{"compound": "cyanogen chloride", "space_group": "#59", "method": "rev-vdW-DF2", "total magnetic moment [μB per formula unit]": 0.00}
{"compound": "Mn2Al3Si3O11(OH)3", "space_group": "#11", "method": "MS2", "remark": "in its own antiferromagnetic order", "total magnetic moment [μB per formula unit]": 0.00}
{"compound": "LiBeI3", "space_group": "#12", "method": "r2SCAN+rVV10", "total magnetic moment [μB per formula unit]": 0.00}
{"compound": "YRu2Si2", "space_group": "I4/mmm", "method": "GGA-PBE", "total magnetic moment [μB per formula unit]": 0.00}
{"compound": "Sr3NbFe2S9", "space_group": "#164", "method": "r²SCAN", "remark": "another spin order may be lower", "total magnetic moment [μB per formula unit]": 8.43}
{"compound": "Nb2VFe", "space_group": "#123", "method": "r²SCAN", "total magnetic moment [μB per formula unit]": 0.39}
{"compound": "NaNbTe2", "space_group": "P-6m2", "method": "r2SCAN+rVV10", "total magnetic moment [μB per formula unit]": 0.00}
{"compound": "CdAl2SiN4", "space_group": "#62", "method": "r2SCAN+rVV10", "total magnetic moment [μB per formula unit]": 0.00}
{"compound": "Ca8Nb7O19(AsO7)(O2)3", "space_group": "#1", "method": "r²SCAN", "total magnetic moment [μB per formula unit]": 0.00}
{"compound": "CoCuAl2", "space_group": "R3m", "method": "r²SCAN", "remark": "another spin order may be lower", "total magnetic moment [μB per formula unit]": 1.52}
{"compound": "Ca3MnSi2O8", "space_group": "C2/c", "method": "r²SCAN", "remark": "another spin order may be lower", "total magnetic moment [μB per formula unit]": 5.00}
{"compound": "BaIrIn2", "space_group": "#63", "method": "r²SCAN", "total magnetic moment [μB per formula unit]": 0.00}
{"compound": "ZrNiSi", "space_group": "#189", "method": "r²SCAN", "total magnetic moment [μB per formula unit]": 0.00}
{"compound": "CoNi3", "space_group": "#187", "method": "PBEsol+SOC", "total magnetic moment [μB per formula unit]": 3.50}
{"compound": "HfHgZn", "space_group": "P63/mmc", "method": "r²SCAN", "total magnetic moment [μB per formula unit]": 0.00}
{"compound": "Mg2VN3", "space_group": "#9", "method": "r²SCAN", "total magnetic moment [μB per formula unit]": 0.00}
{"compound": "cesium borohydride", "space_group": "#216", "method": "r²SCAN", "total magnetic moment [μB per formula unit]": 0.00}
{"compound": "Tl2Hg3S4", "space_group": "#1", "method": "r2SCAN+rVV10", "total magnetic moment [μB per formula unit]": 0.00}
{"compound": "alpha-NaAlO2", "space_group": "R-3m", "method": "r2SCAN+rVV10", "total magnetic moment [μB per formula unit]": 0.00}
{"compound": "SnVAsO6", "space_group": "#149", "method": "TASK", "remark": "not the ground state", "total magnetic moment [μB per formula unit]": 1.99}
{"compound": "VTc3Ru2Rh2", "space_group": "#25", "method": "r²SCAN", "total magnetic moment [μB per formula unit]": 0.00}
{"compound": "Cs3P7", "space_group": "R3", "method": "r2SCAN+rVV10", "total magnetic moment [μB per formula unit]": 0.00}
{"compound": "Pd5AgP", "space_group": "#123", "method": "r²SCAN", "total magnetic moment [μB per formula unit]": 0.00}
{"compound": "ScIn31O48", "space_group": "#146", "method": "r2SCANh", "total magnetic moment [μB per formula unit]": 0.00}